r2SCAN meta-GGA gives the vanadium molybdenum nitride VMo2N3 in R32 a mean linear thermal expansion coefficient at 300 K of 5.642 10⁻⁶/K, a mean Grüneisen parameter at 300 K of 1.877, a heat capacity at constant pressure at 300 K of 114.96 J/(mol K) and an entropy at 298.15 K of 92.76 J/(mol K).

r2SCAN+rVV10 predicts that the cesium rubidium vanadium sulfide CsRbVS3 in C2/m has an isochoric heat capacity (50 K) of 62.4 J/(mol K), an isochoric heat capacity (100 K) of 97.2 J/(mol K), an isochoric heat capacity (200 K) of 124.8 J/(mol K), an isochoric heat capacity (298 K) of 136.2 J/(mol K), an isochoric heat capacity (600 K) of 145.8 J/(mol K) and an isochoric heat capacity (1000 K) of 148.2 J/(mol K).

r2SCAN+rVV10 predicts that CrRhTe4 in P2/m has an energy above hull of 58 meV/atom, a cohesive energy of 3.64 eV/atom, a states at Fermi level of 0.49 per eV per atom, an unenhanced Sommerfeld coefficient of 6.96 mJ/(mol K²), a density of 7.36 g/cm³ and a formation energy with spin-orbit coupling of -0.382 eV/atom.

PBEsol+DMFT predicts that the Pt-Ni-Pd compound Pt8NiPd in P4/m ((001) in-plane biaxial strain of +1.6%) has an electronic heat capacity coefficient γ of 45.24 mJ/(mol K²).

r2SCAN meta-GGA gives Na3PtH4 in Cmcm an isochoric heat capacity (50 K) of 44.8 J/(mol K), an isochoric heat capacity (100 K) of 83.2 J/(mol K), an isochoric heat capacity (200 K) of 113.6 J/(mol K), an isochoric heat capacity (298 K) of 131.2 J/(mol K), an isochoric heat capacity (600 K) of 161.6 J/(mol K) and an isochoric heat capacity (1000 K) of 180.0 J/(mol K).

PET-OMAD-S (machine-learned potential) gives the scandium gallium nitride Sc2GaN3 in Immm a lowest optical phonon at the zone centre (negative if imaginary) of 117.9 cm⁻¹, a mean linear thermal expansion coefficient at 300 K of 11.82 10⁻⁶/K, a mean Grüneisen parameter at 300 K of 2.418, a heat capacity at constant pressure at 300 K of 118.98 J/(mol K) and an entropy at 298.15 K of 107.70 J/(mol K).

DFT (PBEsol) gives Mg3BN3 (magnesium boronitride) in P4/mmm an entropy at 298.15 K of 108.99 J/(mol K).

r2SCAN meta-GGA gives the barium strontium technetium oxide BaSr2TcO6 in Pc an energy above hull of 19 meV/atom, a cohesive energy of 5.46 eV/atom, a states at Fermi level of 0.11 per eV per atom, an unenhanced Sommerfeld coefficient of 2.6 mJ/(mol K²) and a density of 5.56 g/cm³.

r2SCAN+rVV10 gives WO8P2 in C2/m a vibrational entropy (50 K) of 12 J/(mol K), a vibrational entropy (100 K) of 44 J/(mol K), a vibrational entropy (200 K) of 114 J/(mol K), a vibrational entropy (298 K) of 176 J/(mol K), a vibrational entropy (600 K) of 320 J/(mol K) and a vibrational entropy (1000 K) of 446 J/(mol K).

r2SCAN+rVV10 predicts that the yttrium scandium antimonide YScSb2 in Pmmn has an energy above hull of 17 meV/atom, a cohesive energy of 4.79 eV/atom, a states at Fermi level of 0.14 per eV per atom, an unenhanced Sommerfeld coefficient of 1.28 mJ/(mol K²), a density of 5.72 g/cm³ and a formation energy with spin-orbit coupling of -1.252 eV/atom.

PBEsol+DMFT gives the lead nickel sulfide Pb3Ni2S5 in Cmmm an electronic heat capacity coefficient γ of 16.91 mJ/(mol K²).

r2SCAN+rVV10 gives glassy Se0.55Ge0.28Sb0.17 (remark: a learned potential made the glass) a vibrational entropy at 300 K of 5.06 k_B per atom and a zero-point energy of 24.8 meV/atom.

r2SCAN meta-GGA gives the Pd-Cu-In compound Pd4Cu3In in P4/mmm an energy above hull of 3 meV/atom, a cohesive energy of 4.11 eV/atom, a states at Fermi level of 0.24 per eV per atom, an unenhanced Sommerfeld coefficient of 4.48 mJ/(mol K²) and a density of 10.69 g/cm³.

r2SCAN meta-GGA predicts that the Ca-Au-Zn-Ga compound CaAu4Zn2Ga in R-3m has an energy above hull of 101 meV/atom, a cohesive energy of 3.06 eV/atom, a states at Fermi level of 0.34 per eV per atom, an unenhanced Sommerfeld coefficient of 6.32 mJ/(mol K²), a density of 11.43 g/cm³ and a formation energy with spin-orbit coupling of -0.369 eV/atom.

r2SCAN meta-GGA gives the calcium scandium selenide CaSc3Se4 in P4/mmm an energy above hull of 69 meV/atom, a cohesive energy of 4.92 eV/atom, a states at Fermi level of 0.52 per eV per atom, an unenhanced Sommerfeld coefficient of 9.84 mJ/(mol K²) and a density of 4.71 g/cm³.

r2SCAN meta-GGA gives non-crystalline Fe0.73B0.22Mo0.05 (remark: a learned potential made the glass) a vibrational entropy at 300 K of 2.92 k_B per atom and a zero-point energy of 50.7 meV/atom.

r2SCAN meta-GGA predicts that the V-Ni-Rh compound V5NiRh6 in Immm has an energy above hull of 30 meV/atom, a cohesive energy of 5.44 eV/atom, a states at Fermi level of 0.70 per eV per atom, an unenhanced Sommerfeld coefficient of 19.8 mJ/(mol K²) and a density of 9.75 g/cm³.

r2SCAN meta-GGA predicts that amorphous Fe63P18Si14B5 (remark: a learned potential made the glass) has a vibrational entropy at 300 K of 3.08 k_B per atom and a zero-point energy of 46.1 meV/atom.

r2SCAN meta-GGA gives the Hf-Mn-Al compound Hf6MnAl2 in P-62m an energy above hull of 36 meV/atom, a cohesive energy of 5.63 eV/atom, a states at Fermi level of 0.90 per eV per atom, an unenhanced Sommerfeld coefficient of 19.17 mJ/(mol K²), a density of 11.01 g/cm³ and a formation energy with spin-orbit coupling of -0.232 eV/atom.

PBEsol+DMFT gives LaNbPO in P4/nmm an electronic heat capacity coefficient γ of 6.544 mJ/(mol K²).

r2SCAN meta-GGA gives MnAu3In in P21/m an energy above hull of 47 meV/atom, a cohesive energy of 3.42 eV/atom, a states at Fermi level of 0.26 per eV per atom, an unenhanced Sommerfeld coefficient of 3.05 mJ/(mol K²), a density of 14.12 g/cm³ and a formation energy with spin-orbit coupling of -0.254 eV/atom.

r2SCAN meta-GGA gives CaRhAs2 in P4/nmm an energy above hull of 70 meV/atom, a cohesive energy of 4.18 eV/atom, a states at Fermi level of 0.51 per eV per atom, an unenhanced Sommerfeld coefficient of 4.80 mJ/(mol K²) and a density of 6.05 g/cm³.

PBEsol+DMFT at 600 K with a fixed double counting gives Ti5Si3C in P63/mcm a magnetic ions' share of the states at the poorer edge of the gap by DMFT, taken as 0 if there is no gap or a wide band sets it of 0.00 % and an electronic heat capacity coefficient by DMFT of 14.58 mJ/(mol K²).

PBEsol+DMFT predicts that the Zr-Pd-Al compound ZrPd2Al in P6_3/mmc has an electronic heat capacity coefficient γ of 6.948 mJ/(mol K²).

PBEsol+DMFT predicts that a thin film exposing the (100) face of Hf-Co-In compound Hf2Co2In (thickness t ≈ 7 Å (ordered-cell indices)) has an electronic heat capacity coefficient γ of 10.695 mJ/(mol K²).

PBEsol+DMFT predicts that the vanadium iron antimonide VFeSb in P6_3/mmc (-1.5% uniaxial strain parallel to [1-100]) has an electronic heat capacity coefficient γ of 18.423 mJ/(mol K²).

r2SCAN meta-GGA predicts that the Y-Pt-Ga compound Y3Pt3Ga8 in C2/m has an energy above hull of 28 meV/atom, a cohesive energy of 4.59 eV/atom, a states at Fermi level of 0.30 per eV per atom, an unenhanced Sommerfeld coefficient of 9.9 mJ/(mol K²), a density of 9.27 g/cm³ and a formation energy with spin-orbit coupling of -0.855 eV/atom.

r2SCAN meta-GGA predicts that the palladium silver sulfide Pd6Ag5S in Immm has an energy above hull of 48 meV/atom, a cohesive energy of 3.59 eV/atom, a states at Fermi level of 0.33 per eV per atom, an unenhanced Sommerfeld coefficient of 9.5 mJ/(mol K²) and a density of 10.55 g/cm³.

PBEsol+DMFT predicts that Pt3AlNi4 in Pmm2 has an electronic heat capacity coefficient γ of 68.688 mJ/(mol K²).

r2SCAN meta-GGA predicts that B2CTe in I-42d has an entropy at 298.15 K of 51.92 J/(mol K).

r2SCAN+rVV10 predicts that PdAg2GeSe4 in I-4 has an energy above hull of 143 meV/atom, a cohesive energy of 3.34 eV/atom, a states at Fermi level of 0.74 per eV per atom, an unenhanced Sommerfeld coefficient of 13.92 mJ/(mol K²) and a density of 6.05 g/cm³.

r2SCAN meta-GGA predicts that LaY2Rh2 in Cmcm has an energy above hull of 64 meV/atom, a cohesive energy of 5.29 eV/atom, a states at Fermi level of 0.68 per eV per atom, an unenhanced Sommerfeld coefficient of 8.00 mJ/(mol K²) and a density of 6.81 g/cm³.